## YbGa2H2 [P-3m1]
r²SCAN results
ħω_p: 2.11 eV
Fermi velocity v_F (rms): 4.54 ×10⁵ m/s
interconnect figure of merit ρλ: 54.5 ×10⁻¹⁶ Ω m²
smallest principal plasma frequency: 1.96 eV
largest principal plasma frequency: 2.38 eV
ρ × λ (best axis): 47.2 ×10⁻¹⁶ Ω m²

## Li2PbTiCl8 [P-1]
r2SCAN+rVV10 results
electron effective mass m_e* along the c direction: 0.75 mₑ

## Y2RhAuAl4 [Amm2]
r²SCAN results
imaginary part of the interband dielectric function at 3 eV: 12
imaginary part of the interband dielectric function at 5 eV: 9.1

## BaMoO4 [C2/m]
r²SCAN results
hole effective mass along [010]: 8.5 mₑ
m*_h,a: 13 mₑ

## Cs2Ce2TeS3 [P3m1]
r2SCAN+rVV10 results
E_hull: 20 meV atom⁻¹
cohesive energy (E_coh): 4.75 eV atom⁻¹
D_calc: 4.74 g/cm³
heat of formation with spin-orbit effects included: -1.962 eV atom⁻¹

## SrLa4ON4 [I4/m], mobile electrons
r2SCAN+SOC results
remark: The undoped crystal's own electrons and holes change the coefficient by 10 μV/K or more up to 10¹⁸ per cm³ at 600 K and up to 10¹⁹ at 900 K, and the second set's often at heavier doping and lower temperature too. Those values hang on the gap, and on giving electrons and holes the same relaxation time. r2SCAN usually makes a gap too narrow. HSE06 gives these bands a gap of 1.31 eV
thermopower at 300 K for a doping level of 1e+18 cm⁻³: -506 μV K⁻¹
thermopower at 300 K for a doping level of 1e+19 cm⁻³: -311 μV K⁻¹
thermopower at 300 K for a doping level of 1e+20 cm⁻³: -139 μV K⁻¹
thermopower at 300 K for a doping level of 1e+21 cm⁻³: -36 μV K⁻¹

## LaS2Br2 [C2/m]
r2SCAN+rVV10 results
exfoliation energy: 6.9 meV/Å^2
E_exf: 38 meV atom⁻¹
exfoliation energy of the unrelaxed monolayer: 8.3 meV/Å^2
exfoliation energy relative to a lower-energy bulk stacking: 8.9 meV/Å^2

## La0.5Y0.5Al0.5In0.5O3/LaAl0.75Y0.25O3 heterojunction, coherently strained to (001)-oriented SrTiO3
a dielectric-dependent hybrid+SOC results
barrier height for holes going from La0.5Y0.5Al0.5In0.5O3 to LaAl0.75Y0.25O3: -0.162 eV
calculated E_g(La0.5Y0.5Al0.5In0.5O3): 6.322 eV
calculated E_g(LaAl0.75Y0.25O3): 6.404 eV

## SrAg4In6 [P-6m2]
r²SCAN results
bulk modulus B_0: 59 GPa

## OsPS [P21/c], evaluated at temperature T = 300 K
r²SCAN results
force from third-order IFCs as % of that from second-order IFCs at classical thermal displacements: 9
4ph percentage of the scattering rate of heat-carrying modes: 1
coherence contribution to lattice thermal conductivity in percent: 0.00

## SrGe on 6H-SiC(0001)
r2SCAN with HSE06 band edges results
remark: this method failed its lab check
electron Schottky barrier: 0.37 eV
hole Schottky barrier: 2.54 eV

## gamma-Ge3N4 [Fd-3m], N-site P, in equilibrium with the competing phases the host would decompose into
r2SCAN with HSE06 band edges results
remark: further charges may be stable
defect formation energy at the valence band maximum (q = -2): 11.85 eV

## antifluorite Li2Te, mobile electrons
r2SCAN+SOC results
thermopower at 900 K for a doping level of 1e+18 cm⁻³: -603 μV K⁻¹
thermopower at 900 K for a doping level of 1e+19 cm⁻³: -406 μV K⁻¹
thermopower at 900 K for a doping level of 1e+20 cm⁻³: -215 μV K⁻¹
thermopower at 900 K for a doping level of 1e+21 cm⁻³: -71 μV K⁻¹

## KClF6 [R-3], uniaxial strain ε = +1.5% along [11-20]
r²SCAN results
min. optical phonon freq. at Γ (imag. as negative): 60.74 cm⁻¹
mean high-frequency relative permittivity: 2.461
directionally averaged long-wavelength refractive index: 1.569

## Gd2MoO5 [P21/c]
r²SCAN results
magnetic moment per atom: 0.00 μB per atom

## Sr2RhPdBi4 [Amm2]
r2SCAN+rVV10 results
ħω_p (intraband, unscreened): 3.08 eV
lowest principal unscreened plasma frequency: 1.89 eV
lowest plasmon energy ħω_pl: 11.92 eV
plasmonic quality factor −ε_1/ε_2 at 633 nm: 0.18
solar absorptance of an opaque sample: 44 %
daylight transmission at 10 nm thickness: 36 %